- Ba$_4$Sb$_2$Te (I$\bar{4}$2d): DFT-HSE06 computed energy gap 1.58 eV
- ferroelectric Sn$_2$P$_2$S$_6$, structure from r2SCAN relaxation: QSGW with the vertex computed energy gap 3.40 eV